| Compound | Symmetry | Case | Method | Vibrational contribution to the free energy at 300 K by SCPH with an interatomic potential corrected to the r2SCAN level [meV per atom] | S_vib (300 K, SCPH, r2SCAN-corrected MLIP) [J/(mol K)] | Onset temperature of phonon stability (SCPH, ML potential corrected to r²SCAN) [K] | Degree of anharmonicity σ at 300 K from SCPH with a machine-learned potential corrected to r2SCAN, neglecting zero-point vibrations |
|---|---|---|---|---|---|---|---|
| trigonal NaIrSe2 | No. 164 | temperature: 300 | self-consistent phonons (a learned potential corrected by r²SCAN+rVV10, on DFT's structure as the potential relaxed it when warm) | -18.7 | 129.6 | 0.0 | 0.16 |